Simulation summary

[r2SCAN+rVV10] Nb3VSe8 (R3m): conventional cell volume (hexagonal axes) = 797.0 Å³, number of formula units Z = 3
[mBEEF] Lu2AgC (#166): cell volume V (hexagonal axes) = 228.7 Å³, number of atoms in the cell = 12
[vdW-DF-cx] Na2ThAs2 (#164): cell volume = 131.2 Å³, number of atoms in the cell = 5, volume per atom = 26.25 Å³
[HSE] PbSnSSe (#8): unit cell volume = 658.4 Å³, number of atoms in the cell = 24